Computed values

orthorhombic K₂TiS₃ (Cmcm) by r2SCAN+rVV10 => energy to release solid elemental sulfur 1.60 eV per S atom, mass fraction released as S in the first step 5.6 %